formula  symmetry  case  method  result
(110)-oriented calcium pyrotantalate surface  Fd-3m  terminated by a half-occupied layer of O, with a half-occupied layer of CaTa, a half-occupied layer of O and CaTaO3 beneath  r²SCAN  shift of the outer O atoms toward the vacuum, relative to the slab midplane -0.04 Å
LiFe2IO6  R3  -  PBEsol  E_form -1.10 eV/atom
Ba3Mo2O7  I4/mmm  (001) surface, ending in O over Ba  r²SCAN+U  atom-projected moment m of the Mo atoms closest to the surface 1.04 μ_B
Mn3Al  I4/mmm  -  r²SCAN  shear modulus of elasticity 71 GPa; Young's modulus 173 GPa